Simulation summary

r2SCAN+rVV10 run on C16H20Br4CdN6O8 (P-1) finished: nearest neighbours (Cd–O) = 2.31 Å